Simulation summary

ReVB4 [P-6m2]
functional: MACE-MPA-0 (machine-learned potential)
unit cell volume: 53.24 Å³
number of atoms in the cell: 6

zinc-blende MgSe [F-43m]
functional: DFT (PBEsol)
unit cell volume: 209.2 Å³
number of formula units Z: 4

LaBa2SbO6 [R-3]
functional: PET-OMAD-S (machine-learned potential)
unit cell volume (hexagonal axes): 486.1 Å³
number of atoms in the cell: 30

Rh5BaSb3 [Cmcm]
functional: r2SCAN meta-GGA
unit cell volume (36 atoms): 737.3 Å³

In6Au2AgNi3 [R-3]
functional: HSE06 hybrid DFT
unit cell volume (hexagonal axes): 715.1 Å³
number of formula units Z: 3
volume per atom: 19.86 Å³

In2BiSb [P2/m]
functional: r²SCAN+rVV10
unit cell volume (8 atoms): 277.5 Å³
volume per atom: 34.69 Å³

Sc5GaN6 [P2/m]
functional: PET-OMAD-S (machine-learned potential)
unit cell volume (12 atoms): 130.4 Å³

MnFe3Al6 [Amm2]
functional: DFT (PBEsol)
unit cell volume (20 atoms): 245.3 Å³